Simulation summary

intermetallic Ta₄RuRh₅ (P1̄) by r2SCAN -> cell volume (Z = 1) 153.4 Å³